- Sr4In2N [I41/amd]: r2SCAN (remark: has imaginary modes) wavenumber of the most imaginary phonon mode -13 cm⁻¹, highest phonon frequency ω_max 364 cm⁻¹
- AgLaS₂SeSr [Cmcm]: r2SCAN+rVV10 (remark: has imaginary modes) wavenumber of the most imaginary phonon mode -30 cm⁻¹, highest phonon frequency ω_max 275 cm⁻¹, ωLO,max at Γ 275 cm⁻¹
- potassium plutonium chloride K₂PuCl₆ [P1̄]: r2SCAN+rVV10 (remark: has imaginary modes) wavenumber of the most imaginary phonon mode -40 cm⁻¹, highest phonon frequency ω_max 306 cm⁻¹
- sodium hydroxide (NaOH) [P2₁/m]: r2SCAN+rVV10 (remark: has imaginary modes) wavenumber of the most imaginary phonon mode -176 cm⁻¹, highest phonon frequency ω_max 3780 cm⁻¹, ωLO,max at Γ 3780 cm⁻¹
- Cs2PtSb2 [Cmcm]: r2SCAN+rVV10 (remark: has imaginary modes) wavenumber of the most imaginary phonon mode -17 cm⁻¹, highest phonon frequency ω_max 216 cm⁻¹, ωLO,max at Γ 216 cm⁻¹
- strontium nickel molybdate (Sr₂NiMoO₆) [Fm3̄m]: r2SCAN+U (remark: has imaginary modes) wavenumber of the most imaginary phonon mode -115 cm⁻¹, highest phonon frequency ω_max 840 cm⁻¹
- Cl₂FKMn [P4/mmm]: r2SCAN+U (remark: has imaginary modes) wavenumber of the most imaginary phonon mode -36 cm⁻¹, highest phonon frequency ω_max 511 cm⁻¹, ωLO,max at Γ 511 cm⁻¹
- strontium niobium oxynitride (SrNbO₂N) [Ima2]: r2SCAN (remark: has imaginary modes) wavenumber of the most imaginary phonon mode -243 cm⁻¹, highest phonon frequency ω_max 976 cm⁻¹, ωLO,max at Γ 976 cm⁻¹
- BiClCu₃O₈Se₂ francisite: r2SCAN+rVV10 (remark: has imaginary modes) wavenumber of the most imaginary phonon mode -25 cm⁻¹, highest phonon frequency ω_max 835 cm⁻¹
- scandium vanadium oxide Sc₃VO₇ [C222₁]: r2SCAN (remark: has imaginary modes) wavenumber of the most imaginary phonon mode -145 cm⁻¹, highest phonon frequency ω_max 906 cm⁻¹, ωLO,max at Γ 906 cm⁻¹
- Ag₂AsCuSe₄ [I4̄]: r2SCAN+rVV10 (remark: has imaginary modes) wavenumber of the most imaginary phonon mode -18 cm⁻¹
- α′H-C2S: r2SCAN (remark: has imaginary modes) wavenumber of the most imaginary phonon mode -53 cm⁻¹, highest phonon frequency ω_max 1017 cm⁻¹, ωLO,max at Γ 1017 cm⁻¹